Task: estimate the DFT (r2SCAN) result for fluorite-type In2Pt (under +1.5% shear between [110] and [001]).
Answer: average DOS within approximately ±0.2 eV of the Fermi level 0.363 states/eV per atom, mean Fermi velocity ⟨vF⟩ 11.89 10⁵ m/s, E_strained − E_unstrained 0.518 meV atom⁻¹ and shear stress τ 0.475 GPa

Q: What does DFT (r2SCAN) give for ScZrZnCd (I4/mmm)?
A: The average DOS within approximately ±0.2 eV of the Fermi level is 0.867 states/eV per atom.

Q: What does DFT (LDA) give for AlAgPdHf (F-43m)?
A: The average DOS within approximately ±0.2 eV of the Fermi level is 0.404 states/eV per atom and the mean Fermi velocity ⟨vF⟩ is 5.268 10⁵ m/s.

Task: estimate the DFT (r2SCAN) result for IrTl4S4 (C2/m).
Answer: average DOS within approximately ±0.2 eV of the Fermi level 0.467 states/eV per atom

Task: estimate the DFT (PBEsol) result for Sc3GeN (Pm-3m) (at 12 GPa).
Answer: average DOS within approximately ±0.2 eV of the Fermi level 0.509 states/eV per atom

Q: What does WC give for MnB (Cmcm)?
A: The average DOS within approximately ±0.2 eV of the Fermi level is 0.556 states/eV per atom, the mean Fermi velocity ⟨vF⟩ is 2.811 10⁵ m/s, the spin polarization ratio near the Fermi energy is 14.47 % and the maximum spin magnetic moment on a single atom is 1.779 μ_B.

Q: What does MGGAC give for Ga3AuZr2 (R-3m) ((11-20) in-plane biaxial strain of +1.2%)?
A: The average DOS within approximately ±0.2 eV of the Fermi level is 0.494 states/eV per atom.

Q: What does OFR2 give for a (100)-oriented film of GaZn2CaSi (roughly 8 angstroms thick, using the ordered phase's crystallographic axes, outermost calcium atoms replaced by lanthanum) (remark: doubtful)?
A: The average DOS within approximately ±0.2 eV of the Fermi level is 0.223 states/eV per atom.